DFT results

1. PtYSi3 [I4mm, tetragonal]: r2SCAN nearest neighbours (Pt–Si) 2.36 Å, nearest neighbours (Y–Si) 3.10 Å
2. AgPd3 [Pmm2, orthorhombic]: r2SCAN nearest neighbours (Ag–Ag) 2.75 Å, nearest neighbours (Pd–Pd) 2.75 Å
3. Ga4La3Si2 [C2/m, monoclinic]: r2SCAN nearest neighbours (Ga–Si) 2.42 Å, nearest neighbours (La–Ga) 3.26 Å
4. LaCr3(BO3)4 [R32]: r2SCAN+U nearest neighbours (B–O) 1.36 Å, nearest neighbours (Cr–O) 1.94 Å, nearest neighbours (La–O) 2.44 Å
5. ZrHfCa2As4 [P2/m, monoclinic]: r2SCAN nearest neighbours (Hf–As) 2.74 Å, nearest neighbours (Zr–As) 2.75 Å, nearest neighbours (Ca–As) 2.94 Å
6. Ni5Sb [Cmmm, orthorhombic]: r2SCAN nearest neighbours (Ni–Ni) 2.46 Å, nearest neighbours (Ni–Sb) 2.58 Å
7. Cd3HgTe4 [P-4m2, tetragonal]: r2SCAN+rVV10 nearest neighbours (Cd–Te) 2.82 Å, nearest neighbours (Hg–Te) 2.83 Å
8. Ni(OH)2 [Cm]: r2SCAN+U nearest neighbours (O–H) 0.96 Å, nearest neighbours (Ni–O) 2.03 Å
9. Ca2Sr3Ba4 [C2/m, monoclinic]: r2SCAN nearest neighbours (Ca–Ca) 3.95 Å, nearest neighbours (Sr–Ca) 4.12 Å, nearest neighbours (Ba–Ba) 4.13 Å, nearest neighbours (Sr–Sr) 4.13 Å, nearest neighbours (Ba–Ca) 4.15 Å
10. Fe2ZrLaGe2C [Cm, monoclinic]: r2SCAN nearest neighbours (Fe–C) 1.90 Å, nearest neighbours (Zr–C) 2.39 Å, nearest neighbours (Fe–Ge) 2.41 Å, nearest neighbours (La–C) 2.74 Å
11. UTl2Sb2S6 [P-1, triclinic]: r2SCAN+rVV10 nearest neighbours (Sb–S) 2.51 Å, nearest neighbours (U–S) 2.70 Å, nearest neighbours (Tl–S) 3.12 Å
12. Zn4Pt2Ba [P4_2/mnm, tetragonal]: r2SCAN nearest neighbours (Pt–Zn) 2.61 Å, nearest neighbours (Ba–Pt) 3.08 Å
13. ZnCuCsTe2 [Cmme, orthorhombic]: r2SCAN+rVV10 nearest neighbours (Cu–Te) 2.43 Å, nearest neighbours (Zn–Te) 2.68 Å, nearest neighbours (Cs–Te) 3.90 Å
14. Pd2Ni2TiHf2As4 [Pm, monoclinic]: r2SCAN nearest neighbours (Ni–As) 2.39 Å, nearest neighbours (Pd–As) 2.45 Å, nearest neighbours (Ti–As) 2.51 Å, nearest neighbours (Hf–As) 2.70 Å
15. Al2Mg5Ca6Si11O36 [P1, triclinic]: r2SCAN nearest neighbours (Si–O) 1.59 Å, nearest neighbours (Al–O) 1.74 Å, nearest neighbours (Mg–O) 2.04 Å, nearest neighbours (Ca–O) 2.31 Å
16. Pa2MnCdO8 [C2, monoclinic]: r2SCAN nearest neighbours (Mn–O) 1.84 Å, nearest neighbours (Pa–O) 2.10 Å, nearest neighbours (Cd–O) 2.15 Å
17. AuGe2S2 [C2/m, monoclinic]: r2SCAN+rVV10 nearest neighbours (Ge–S) 2.24 Å, nearest neighbours (Au–Ge) 2.49 Å
18. Na2MgIn [F-43m]: r2SCAN nearest neighbours (Na–In) 3.20 Å, nearest neighbours (Na–Mg) 3.20 Å
19. WNaKF6 [P-31c, trigonal]: r2SCAN+U nearest neighbours (W–F) 1.98 Å, nearest neighbours (Na–F) 2.31 Å, nearest neighbours (K–F) 2.66 Å
20. Ga2Mg6Ba [P4/mmm, tetragonal]: r2SCAN nearest neighbours (Ga–Ga) 2.64 Å, nearest neighbours (Mg–Ga) 2.81 Å, nearest neighbours (Mg–Mg) 3.15 Å, nearest neighbours (Ba–Ga) 3.59 Å
21. Ir2RhCo [I-4m2, tetragonal]: r2SCAN nearest neighbours (Co–Ir) 2.66 Å, nearest neighbours (Co–Rh) 2.66 Å, nearest neighbours (Rh–Ir) 2.66 Å
22. AlPt5Cr2 [Pbam, orthorhombic]: r2SCAN nearest neighbours (Pt–Al) 2.59 Å, nearest neighbours (Cr–Pt) 2.67 Å
23. C7H9AuCl2N [C2/m, monoclinic]: r2SCAN+rVV10 nearest neighbours (H–C) 1.08 Å, nearest neighbours (N–C) 1.35 Å, nearest neighbours (N–Au) 2.06 Å, nearest neighbours (Au–Cl) 2.30 Å
24. PbCaSr2Se4 [P2/m, monoclinic]: r2SCAN+rVV10 nearest neighbours (Ca–Se) 3.01 Å, nearest neighbours (Pb–Se) 3.07 Å, nearest neighbours (Sr–Se) 3.07 Å
25. Mg2Ba2GeSi [P-6m2, hexagonal]: r2SCAN nearest neighbours (Mg–Ge) 2.72 Å, nearest neighbours (Mg–Si) 2.72 Å, nearest neighbours (Ba–Mg) 3.62 Å
26. RuHfSc [Amm2, orthorhombic]: r2SCAN nearest neighbours (Hf–Ru) 2.62 Å, nearest neighbours (Sc–Ru) 2.70 Å
27. Ni6Ga3Al [P21/m]: r2SCAN nearest neighbours (Ni–Al) 2.38 Å, nearest neighbours (Ni–Ga) 2.41 Å, nearest neighbours (Ni–Ni) 2.48 Å
28. AuPt2Mg3La3 [P-62m, hexagonal]: r2SCAN nearest neighbours (Mg–Au) 2.79 Å, nearest neighbours (Mg–Pt) 3.01 Å, nearest neighbours (La–Pt) 3.12 Å
29. CdRbCl2F [P4/mmm, tetragonal]: r2SCAN+rVV10 nearest neighbours (Cd–F) 2.17 Å, nearest neighbours (Cd–Cl) 2.62 Å, nearest neighbours (Rb–Cl) 3.40 Å
30. FrAtCl2 [R-3m, rhombohedral]: r2SCAN+rVV10 nearest neighbours (At–Cl) 2.63 Å, nearest neighbours (Fr–Cl) 3.65 Å
31. Ga7Ni2Y3 [Cmmm, orthorhombic]: r2SCAN nearest neighbours (Ni–Ga) 2.35 Å, nearest neighbours (Y–Ga) 2.93 Å
32. ErHoNCl3 [C2/m, monoclinic]: r2SCAN+rVV10 nearest neighbours (Er–N) 2.20 Å, nearest neighbours (Ho–N) 2.26 Å, nearest neighbours (Er–Cl) 2.70 Å, nearest neighbours (Ho–Cl) 2.74 Å